{"formula": "AlIn3NPAs2", "sg": "Amm2", "xc": "HSE06", "remark": "doubtful: it includes the strain energy of another functional's geometry", "excess enthalpy over a mechanical mixture of Amm2 Al4NPAs2 and Amm2 In4NPAs2 [meV/atom]": 77.13}